DFT results

Ca2Mn2PdSb4 (space group P4mm)
functional: r²SCAN
cell volume V (Z = 1): 221.2 Å³

Ca2MnZnO2SeS (space group P3m1)
functional: r²SCAN
volume of the conventional unit cell (16 atoms): 295.6 Å³

S2O2Cl5 (space group P1)
functional: r2SCAN+D4
volume of the unit cell (18 atoms): 456.7 Å³

GdFe3(BO3)4 (space group R32)
functional: AM05
unit-cell volume (hexagonal axes, Z = 3): 600.0 Å³

TiFe7 (space group Im-3m)
functional: r²SCAN
volume of the unit cell (Z = 2): 192.2 Å³

Pb10ZnCdTe12 (space group C2/m)
functional: GGA-PBEsol
unit-cell volume (48 atoms): 1537 Å³

Bi3SbTe6 (space group R-3m)
functional: r2SCAN+rVV10
volume of the unit cell (hexagonal axes): 2071 Å³
number of formula units Z: 6
volume per atom: 34.51 Å³

AgTlS2 (space group C2/m)
functional: r²SCAN
conventional cell volume (Z = 2): 165.4 Å³
volume per atom: 20.67 Å³

Rh3Pb (space group Fmmm)
functional: HSE
unit cell volume: 248.8 Å³
number of formula units Z: 4

SnSiO4 (space group I41md)
functional: r²SCAN
volume of the conventional unit cell: 238.8 Å³
number of formula units Z: 4

Zr2Te (space group P-3m1)
functional: SevenNet-l3i5 (machine-learned potential)
unit cell volume: 73.23 Å³
number of atoms in the cell: 3
volume per atom: 24.41 Å³

Ca2DyS3 (space group P-3m1)
functional: PET-OMat-S (machine-learned potential)
volume of the conventional unit cell (6 atoms): 134.0 Å³

C (space group R-3m)
functional: rVV10
unit cell volume (hexagonal axes, 12 atoms): 108.6 Å³

InGaAlAs3 (space group Pm)
functional: r²SCAN
cell volume (12 atoms): 294.8 Å³

BeF2 (space group P6222)
functional: CHGNet 0.3.0 (machine-learned potential)
cell volume: 112.1 Å³
number of atoms in the cell: 9

La2PdCuGe2 (space group P-6m2)
functional: MACE-MPA-0 (machine-learned potential)
volume of the conventional unit cell: 139.4 Å³
number of formula units Z: 1

Hf2PtSe3STe2 (space group Cm)
functional: SevenNet-l3i5+D3(BJ) (machine-learned potential)
cell volume: 437.6 Å³
number of formula units Z: 2
volume per atom: 24.31 Å³

Mo3Os2SiC (space group Fd-3m)
functional: GGA-PBEsol
cell volume V: 1459 Å³
number of formula units Z: 16

Bi2InSbSTe5 (space group Pm)
functional: rev-vdW-DF2
unit cell volume (10 atoms): 318.7 Å³

defect chalcopyrite HgGa2S4 (space group I-4)
functional: r2SCAN+rVV10
unit cell volume (14 atoms): 313.3 Å³
volume per atom: 22.38 Å³

DyY3Fe4Si4 (space group P4mm)
functional: GGA-PBE
volume of the unit cell: 212.2 Å³
number of atoms in the cell: 12
volume per atom: 17.68 Å³

TaFeSi (space group Pnma)
functional: r²SCAN
unit cell volume: 163.6 Å³
number of atoms in the cell: 12

HfTiO4 (space group I41md)
functional: SevenNet-0 (machine-learned potential)
volume of the unit cell: 281.4 Å³
number of atoms in the cell: 24

In3NAsSb (space group Cm)
functional: PET-OMAD-S (machine-learned potential)
unit cell volume: 304.9 Å³
number of atoms in the cell: 12
volume per atom: 25.41 Å³